Computed values

r²SCAN predicts that ScPS [P4/nmm, No. 129] has an average volume of scandium atoms by Bader partitioning of 9.8 Å3, an average volume of phosphorus atoms by Bader partitioning of 18.1 Å3 and an average volume of sulfur atoms by Bader partitioning of 22.0 Å3. r2SCAN+U+rVV10 predicts that CoS2O6F2 [P-3] has a spontaneous magnetization of 0.25 T. r2SCAN+U gives AgCrF6 [P-1, No. 2] a bandgap pressure coefficient α_P of -12.1 meV/GPa, a computed band-gap deformation potential dE_g/d ln V of 0.35 eV, a computed volume deformation potential of the minimum direct band gap of 0.16 eV, a volume dependence of the magnetic moment, ∂ln m/∂ln V of -0.10 and a bulk modulus B of 28.7 GPa. GW (G0W0 from r2SCAN) gives MgGe2O5 [P-1] a computed E_g^dir of 5.66 eV, a quasiparticle residue at the top of the valence band of 0.79, a quasiparticle renormalization factor Z at the CBM of 0.84, a bandgap calculated with spin–orbit coupling (SOC) of 5.57 eV and a computed minimum direct band gap with spin-orbit coupling of 5.66 eV. r²SCAN predicts that Ho2CuGe3 [P3m1] has a spin polarization P of the electric current (P < 0 for minority spin) of 0.00 %, a smallest principal value of the plasma frequency tensor of 2.16 eV, a max. eigenvalue of the ω_p tensor of 5.08 eV, a ρ × λ of 19.7 10⁻¹⁶ Ω m², a ρ × λ (best axis) of 14.8 10⁻¹⁶ Ω m² and a ρ × λ (worst-case axis) of 60.0 10⁻¹⁶ Ω m². r²SCAN predicts that π-ErBO3 (at 300 K) has a lattice thermal conductivity along the a axis within a single 100 nm grain of 3.0 W/(m·K), an intragranular κ_lat along the b axis (grain size 100 nm) of 2.7 W/(m·K) and a single-grain lattice thermal conductivity κ_l (c axis, 100 nm grain) of 3.5 W/(m·K). r²SCAN predicts that Zr10CuSn7 [P-31m, No. 162] has a product of resistivity and electron mean free path along the least favourable axis of 41.8 ×10⁻¹⁶ Ω m². r2SCAN with spin–orbit coupling predicts that NaMnVCl6 [P-31c, No. 163] has a net spin magnetization of 0.38 T. r²SCAN predicts that YMnInS3 [Cmcm, No. 63] has a mean Bader charge on yttrium atoms of 2.01 e, a mean Bader charge on manganese atoms of 1.11 e, a mean Bader charge on indium atoms of 0.72 e and a mean Bader charge on sulfur atoms of -1.28 e. r2SCAN with HSE06 band edges predicts that a vacant Si site in ordered Ba1.5Ca0.5Si [Ibam, No. 72] (remark: further charges may be stable) has a number of singly occupied orbitals in the +2 charge state of 0.00 and a number of singly occupied orbitals in the +1 charge state of 1. r²SCAN gives Rh2GaP [P2_1/c, No. 14] a D(E_F) of 0.34 per eV per atom. r2SCAN+rVV10 predicts that CdI2-type TiTe2 (remark: metallic, and in good metals electrons carry most of the heat) has a Wiedemann–Franz estimate of the electron thermal conductivity in r2SCAN at 300 K of 8.3 W/(m·K), a bulk modulus divided by modulus of rigidity of 1.51, a longitudinal sound velocity of 3.08 km s⁻¹, a speed of sound (transverse waves) of 1.83 km s⁻¹, a mean sound speed of 2.02 km s⁻¹, a T_D of 200 K and a minimum lattice thermal conductivity κ_min of 0.41 W/(m·K). r²SCAN predicts that Zr3TaC4 [Pm-3m] has a free-carrier plasma frequency of 5.03 eV, an RMS Fermi velocity of 7.88 ×10⁵ m/s and a product of resistivity and mean free path of 15.4 ×10⁻¹⁶ Ω m². r²SCAN predicts that La2AuO4 [Cmce, No. 64] has a La 5d orbital occupancy per atom of 1.2, a La 5d-band center vs. E_F (occupied states) of -3.41 eV, a La 4f orbital occupancy per atom of 0.2, a La 4f-band center vs. E_F (occupied states) of -2.51 eV, an Au 5d orbital occupancy per atom of 9.2 and an Au 5d-band center vs. E_F (occupied states) of -4.32 eV. r²SCAN gives Ni2SnSb [P-6m2, No. 187] a Sb-site V_zz of 8.65 ×10²¹ V/m², an antimony electric field gradient (EFG) asymmetry parameter of 0.00, an abs(C_Q) for Sb of 114 MHz and a highest Sb NQR frequency of 34.1 MHz. r2SCAN+SOC predicts that Ga substituting for In in Ag3In [C2/m, No. 12] (1 in 8) has a DOS near E_F (about ±0.4 eV) of 0.300 states/eV per atom. r2SCAN+rVV10 predicts that La2MgS4 [Pnma] (at 300 K) has a lattice thermal conductivity of 2.5 W/(m·K), an isotopically pure lattice thermal conductivity of 2.5 W/(m·K), a κ_lat (grain size 100 nm) of 1.6 W/(m·K), a phonon thermal diffusivity of 1.9 mm²/s, a C_V/V of 1.36 MJ/(m³ K) and a heat-capacity-weighted anharmonic phonon linewidth as a percentage of frequency of 1.9. r²SCAN gives the 119Sn Mössbauer spectrum of Sr3PdSn3 [C2/m] a mean IS (vs. CaSnO3 or SnO2) of 1.99 mm/s. r2SCAN with HSE06 band edges gives a vacant Ca site in K2NiF4-type Ca2SiO4 a PL band width W(300 K) for electron capture by the -1 state of 0.76 eV. r²SCAN predicts that PdPt2Cu [P4/mmm] has a free-carrier plasma frequency of 6.74 eV, an RMS Fermi velocity of 4.19 ×10⁵ m/s, a product of resistivity and mean free path of 5.66 ×10⁻¹⁶ Ω m², a min. plasma freq. of 5.95 eV, a largest principal plasma frequency of 7.10 eV and a ρ_0λ along the best axis of 5.16 ×10⁻¹⁶ Ω m². r2SCAN+rVV10 predicts that Cs3Ag2I7 [I4/mmm, No. 139] (remark: metallic, and in good metals electrons carry most of the heat) has a bulk modulus divided by modulus of rigidity of 3.96, a longitudinal sound velocity of 2.29 km s⁻¹, a speed of sound (transverse waves) of 1.00 km s⁻¹, a mean sound speed of 1.12 km s⁻¹, a T_D of 97 K and a minimum lattice thermal conductivity κ_min of 0.20 W/(m·K). r2SCAN+rVV10 with HSE06 band edges predicts that P substituting for S in 1T-ZrS2 has a zero-phonon line for electron capture in charge state 0 of 1.14 eV, an E_rel (e⁻ capture at q = 0) of 0.46 eV, an average vibrational quantum for electron capture by a centre of charge 0 of 30 meV, a lower limit of the Huang-Rhys parameter for electron capture at q = 0 of 15.2, a classical nonradiative multiphonon (NMP) barrier for electron capture in charge state 0 of 0.25 eV and a peak emission energy E_em for electron capture at charge 0 (if radiative) of 0.68 eV. r²SCAN predicts that K2RhBr2Cl4 [I4/mmm, No. 139] has a T_C of 120 K, a T_MF of 157 K, a Curie–Weiss temperature of 157 K and a bandwidth of spin-wave excitations of 166 meV. r²SCAN predicts that Mg6NiRh2 [P4_2/mnm, No. 136] has a reflection dip wavelength λ_dip of 420 nm and a reflectance at the dip of 46 %. r²SCAN gives LaAu3Sn2 [Immm, No. 71] a D(E_F) of 0.33 per eV per atom. r2SCAN+rVV10 gives VRh3 (110) deposited on Lu2Sn2O7 (110) a shortest film–substrate distance of 1.72 angstrom and an interface dipole Δ of 0.01 eV. r²SCAN predicts that Ca3NTe [Pm-3m, No. 221] has an unscreened free-carrier plasma energy ħω_p of 3.61 eV, a lowest plasmon frequency of 10.47 eV, a total solar absorptance of an opaque surface of 62 %, a luminous transmittance of a 10 nm thick film of 87 % and a ⟨ε_2^inter⟩ (800–2500 nm) of 7.8. r2SCAN+rVV10 gives C8H8CaO8 [P-1] an energy above the convex hull of 122 meV per atom, a cohesive energy per atom of 5.19 eV/atom and a ρ of 1.95 g/cm3. Experimentally, AgInS2 (chalcopyrite, I-42d) has a density of 5 g/cm³ (low-temperature form) and a bulk modulus of 54.1 GPa. r²SCAN predicts that AgInS2 [R3m, No. 160] has a G-modulus of 17.8 GPa, a Young modulus of 49.2 GPa, a Poisson coefficient of 0.38, a ρ of 5.43 g/cm3, a bulk modulus B of 68.8 GPa and a universal anisotropy index (5G_V/G_R + K_V/K_R − 6) of 2.1. EV93 predicts that CuCl3 [C2/m, No. 12] (-3.6% uniaxial strain along [001], other dimensions held) has a maximum spin magnetic moment on a single atom of 0.721 μB. r2SCAN+rVV10 gives AlMoO3(PO4) [P213] a ρ of 3.26 g/cm3, an energy above the convex hull of competing phases of 41 meV per atom and a cohesive energy per atom of 5.85 eV/atom. r²SCAN gives Al4PAs2Sb [P-4m2, No. 115] a shear modulus (VRH average) of 42.49 GPa, a Hill-averaged Young's modulus of 106.9 GPa, an elastic stiffness coefficient c11 of 139.3 GPa, an elastic stiffness coefficient c12 of 28.27 GPa and an elastic stiffness coefficient c13 of 53.95 GPa.